Calculated properties

At the r2SCAN meta-GGA level, GaSi (C222<sub>1</sub>) shows a unit cell volume (64 atoms) of 1284 Å³ and a volume per atom of 20.06 Å³.

According to PBE+U, Cs<sub>2</sub>Bi<sub>2</sub>Cr<sub>2</sub>O<sub>7</sub> (C2/m) has a conventional cell volume of 593.8 Å³ and a number of formula units Z of 2.

According to optB86b-vdW, PdInSn (P4<sub>2</sub>/mmc) has a conventional cell volume (Z = 2) of 134.2 Å³.

According to PET-OMAD-S (machine-learned potential), Ag<sub>3</sub>NbTe<sub>2</sub>S<sub>2</sub> (Cmm2) has a cell volume (16 atoms) of 455.8 Å³.

At the r2SCAN meta-GGA level, Ba<sub>3</sub>TiTa<sub>4</sub>O<sub>15</sub> (P4/mbm) shows a unit-cell volume of 626.5 Å³ and a number of atoms in the cell of 46.

According to r2SCAN meta-GGA, Ag has a volume of the unit cell (4 atoms) of 69.15 Å³.

According to DFT (PBEsol), VCoGe (P6<sub>3</sub>/mmc) has a unit-cell volume of 72.46 Å³, a number of atoms in the cell of 6 and a volume per atom of 12.08 Å³.

According to r2SCAN meta-GGA, Na<sub>3</sub>AlCr<sub>2</sub>Se<sub>6</sub> (C2/m) has a unit-cell volume (Z = 2) of 498.7 Å³.